Computed values

- orthorhombic SrPb2S3 (Immm, no. 71): r2SCAN shifted to the HSE06 gap with spin–orbit coupling static index of refraction (electronic only) 3.16, optical dielectric constant 10.0, n(589 nm) 3.66, long-wavelength Δn 0.366, Δn at 589 nm 0.381, photon energy at which the direct absorption coefficient reaches 1 μm⁻¹ 1.41 eV
- monoclinic Pb(BF4)Br (C2/m, no. 12): r2SCAN shifted to the HSE06 gap with spin–orbit coupling static index of refraction (electronic only) 1.74, optical dielectric constant 3.04, n(589 nm) 1.79, long-wavelength Δn 0.236, Δn at 589 nm 0.275, νd 22
- monoclinic Na3PdCr2Se6 (C2/m, no. 12): r2SCAN shifted to the HSE06 gap static index of refraction (electronic only) 3.23, optical dielectric constant 10.4, n(589 nm) 3.43, long-wavelength Δn 0.641, Δn at 589 nm 1.065, photon energy at which the direct absorption coefficient reaches 1 μm⁻¹ 0.85 eV
- rhombohedral Na2TlSbCl6 (R3, no. 146): r2SCAN+rVV10 shifted to the HSE06 gap static index of refraction (electronic only) 1.93, optical dielectric constant 3.72, n(589 nm) 2.00, long-wavelength Δn 0.016, Δn at 589 nm 0.019, νd 17
- triclinic C11H13NO3S (P-1, no. 2): r2SCAN+rVV10 shifted to the HSE06 gap static index of refraction (electronic only) 1.76, optical dielectric constant 3.11, n(589 nm) 1.81, long-wavelength Δn 0.291, Δn at 589 nm 0.352, νd 18
- monoclinic La4Al6O15 (C2/c, no. 15): r2SCAN shifted to the HSE06 gap static index of refraction (electronic only) 1.80, optical dielectric constant 3.23, n(589 nm) 1.82, long-wavelength Δn 0.016, Δn at 589 nm 0.016, νd 49
- VO3H (P21/m): r2SCAN+rVV10 shifted to the HSE06 gap static index of refraction (electronic only) 2.17, optical dielectric constant 4.69, n(589 nm) 2.26, long-wavelength Δn 0.218, Δn at 589 nm 0.272, νd 16
- monoclinic CaNF (C2/m, no. 12): r2SCAN shifted to the HSE06 gap static index of refraction (electronic only) 1.82, optical dielectric constant 3.33, n(589 nm) 2.04, long-wavelength Δn 0.261, Δn at 589 nm 0.512, photon energy at which the direct absorption coefficient reaches 1 μm⁻¹ 2.22 eV
- trigonal RbTlCdCl6 (P312, no. 149): r2SCAN+rVV10 shifted to the HSE06 gap static index of refraction (electronic only) 1.76, optical dielectric constant 3.08, n(589 nm) 1.80, long-wavelength Δn 0.015, Δn at 589 nm 0.019, νd 23
- orthorhombic Cs2KU2O7 (Cmcm, no. 63): r2SCAN+U shifted to the HSE06 gap static index of refraction (electronic only) 1.95, optical dielectric constant 3.82, n(589 nm) 2.00, long-wavelength Δn 0.029, Δn at 589 nm 0.023, νd 26
- triclinic C5H15NO7P2 (P-1, no. 2): r2SCAN+rVV10 shifted to the HSE06 gap static index of refraction (electronic only) 1.58, optical dielectric constant 2.49, n(589 nm) 1.59, long-wavelength Δn 0.039, Δn at 589 nm 0.040, νd 76
- tetragonal CsPbI2F (P4/mmm, no. 123): r2SCAN shifted to the HSE06 gap with spin–orbit coupling static index of refraction (electronic only) 2.26, optical dielectric constant 5.11, n(589 nm) 2.54, long-wavelength Δn 0.593, Δn at 589 nm 0.903, photon energy at which the direct absorption coefficient reaches 1 μm⁻¹ 1.23 eV
- CrSbO2F6 (P-1): r2SCAN+U+rVV10 shifted to the HSE06 gap static index of refraction (electronic only) 1.77, optical dielectric constant 3.15, n(589 nm) 1.82, long-wavelength Δn 0.102, Δn at 589 nm 0.127, νd 18
- monoclinic CsGaHP3O10 (P2/c, no. 13): r2SCAN shifted to the HSE06 gap static index of refraction (electronic only) 1.55, optical dielectric constant 2.41, n(589 nm) 1.56, long-wavelength Δn 0.024, Δn at 589 nm 0.025, νd 81
- orthorhombic BiCdVO5 (Pna21, no. 33): r2SCAN shifted to the HSE06 gap static index of refraction (electronic only) 2.17, optical dielectric constant 4.69, n(589 nm) 2.24, long-wavelength Δn 0.018, Δn at 589 nm 0.016, νd 21
- monoclinic BaFe2(SeO3)4 (P2/c, no. 13): r2SCAN+U shifted to the HSE06 gap static index of refraction (electronic only) 1.93, optical dielectric constant 3.74, n(589 nm) 1.99, long-wavelength Δn 0.122, Δn at 589 nm 0.135, νd 20